Simulation summary

Task: estimate the HSE06 result for Zn4Se3S (R3m).
Answer: volume of the unit cell (hexagonal axes) 536.2 Å³ and number of atoms in the cell 24

Q: What does PET-OMat-S (machine-learned potential) give for Pt₂Co₂SiSn₃ (No. 6)?
A: The volume of the unit cell (8 atoms) is 141.8 Å³.

Q: What does PBE give for ZrSe2 (Pnnm)?
A: The volume of the unit cell (6 atoms) is 155.9 Å³ and the volume per atom is 25.99 Å³.

Q: What does PBEsol give for PbZnSe₂ (No. 156)?
A: The volume of the unit cell (Z = 1) is 116.0 Å³.

Q: What does PET-OMAD-S (machine-learned potential) give for tetragonal scheelite BiVO₄ (No. 88)?
A: The volume of the unit cell (Z = 4) is 301.8 Å³.

Q: What does PBEsol give for CaMgO2 (P4/nmm)?
A: The volume of the unit cell is 101.1 Å³ and the number of atoms in the cell is 8.

Q: What does PET-MAD-S 1.6 (machine-learned potential) give for Ra₂Fe₄AsP₃ (No. 38)?
A: The volume of the unit cell (20 atoms) is 390.6 Å³.

Task: estimate the r²SCAN result for CaMg₂As₂ (No. 164).
Answer: volume of the unit cell 116.4 Å³ and number of atoms in the cell 5

Q: What does rVV10 give for MgSnO₃ (No. 11)?
A: The volume of the unit cell (10 atoms) is 141.6 Å³.

Q: What does r²SCAN give for Ta₃FeCo₈ (No. 12)?
A: The volume of the unit cell is 287.3 Å³ and the number of atoms in the cell is 24.

Q: What does PET-OMat-S (machine-learned potential) give for CaSn₂Pb (No. 123)?
A: The volume of the unit cell (4 atoms) is 113.1 Å³.

Task: estimate the r2SCAN+D3(BJ)-ATM result for CaCuSn (No. 129).
Answer: volume of the unit cell 136.9 Å³ and number of formula units Z 2

Task: estimate the SevenNet-l3i5 (machine-learned potential) result for CaPb₂SnTe₄ (No. 10).
Answer: volume of the unit cell (8 atoms) 275.4 Å³

Q: What does r²SCAN give for Y₂FeNiGe₄ (No. 38)?
A: The volume of the unit cell (16 atoms) is 283.3 Å³.

Task: estimate the PBE+D3(BJ) result for α-GaTe.
Answer: volume of the unit cell (24 atoms) 708.4 Å³

Task: estimate the PBEsol result for Mg3Ni4Pd2Sb3 (Imm2).
Answer: volume of the unit cell 363.3 Å³ and number of formula units Z 2

Q: What does HISS give for TaNi₅ (No. 65)?
A: The volume of the unit cell is 135.9 Å³ and the number of atoms in the cell is 12.

Q: What does rVV10 give for HfPt₂Se₅Te (No. 156)?
A: The volume of the unit cell is 216.6 Å³, the number of formula units Z is 1 and the volume per atom is 24.07 Å³.

Q: What does r²SCAN give for InGaBP3 (Imm2)?
A: The volume of the unit cell (Z = 2) is 224.5 Å³ and the volume per atom is 18.71 Å³.

Q: What does r²SCAN give for LiSr₂Ge₃ (No. 69)?
A: The volume of the unit cell (48 atoms) is 1199 Å³.

Task: estimate the r2SCAN+U result for Na3Li3Cr2F12 (Ia-3d).
Answer: volume of the unit cell 1835 Å³ and number of atoms in the cell 160

Q: What does r2SCAN+U give for β-Sr₂CrO₄?
A: The volume of the unit cell is 823.8 Å³ and the number of atoms in the cell is 56.

Task: estimate the r²SCAN result for HfOsBe (No. 62).
Answer: volume of the unit cell (12 atoms) 170.6 Å³

Q: What does vdW-DF2 give for NaLi₂N₉ (No. 12)?
A: The volume of the unit cell (Z = 2) is 295.2 Å³.